Simulation summary

Task: estimate the r²SCAN+rVV10 shifted to the HSE06 gap result for C18H12N2O2 [P-1].
Answer: calculated absorption edge offset above E$_{g}$ 0.01 eV, threshold energy for direct absorption of 10 per micrometer 1.87 eV and photovoltaic efficiency limit of a 0.5 μm film from direct optical transitions 18.5 %

Task: estimate the r²SCAN with HSE06 band edges result for a Tm-for-Mg substitution in Al2 Mg1 O4 [Cmcm] (remark: further charges may be stable).
Answer: PL band width W(300 K) for hole capture by the 0 state 0.79 eV

Task: estimate the optPBE-vdW result for ordered In$_{0.5}$Al$_{0.5}$P [R3m] (remark: without LO-TO splitting).
Answer: highest-frequency Γ mode without LO–TO splitting 428 1/cm

Q: What does r²SCAN+rVV10 shifted to the HSE06 gap give for Cl2 I1 Zr1 [Cmcm]?
A: The threshold energy for direct absorption of 10 per micrometer is 1.03 eV and the photovoltaic efficiency limit of a 0.5 μm film from direct optical transitions is 24.8 %.